compound, space group, functional, result
Mo-Mn-Co compound MoMnCo, Imma, r²SCAN, C44 162 GPa; C55 153 GPa; C66 126 GPa
strontium bismuth oxide Sr5Bi2O2, P4/mmm, r2SCAN+rVV10, C11 76.4 GPa; C12 48.8 GPa; C13 22.1 GPa; C33 90.2 GPa; C44 27.6 GPa; C66 43.9 GPa
Sr7Ge3, P63mc, r²SCAN, C11 43.0 GPa; C12 23.3 GPa; C13 15.3 GPa; C33 26.8 GPa; C44 16.2 GPa
Sc-Rh-Ga compound Sc3RhGa3, C2/m, r²SCAN, C44 64.3 GPa; C55 51.5 GPa; C66 49.5 GPa; C15 2.3 GPa; C25 5.5 GPa; C35 5.8 GPa
titanium cobalt antimonide Ti4CoSb2, I4/mcm, r²SCAN, C11 175 GPa; C12 40.9 GPa; C13 54.3 GPa; C33 214 GPa; C44 58.7 GPa; C66 66.8 GPa
Ag5Au3S4, P1, r²SCAN, C24 -2.6 GPa; C25 5.2 GPa; C26 -7.1 GPa; C34 4.4 GPa; C35 6.1 GPa; C36 -2.0 GPa
Sc4GeC2S, P-6m2, r²SCAN, C11 237 GPa; C12 68.4 GPa; C13 51.7 GPa; C33 255 GPa; C44 80.2 GPa
Y6SiAs2Te3, C2/m, r2SCAN+rVV10, C46 -8.7 GPa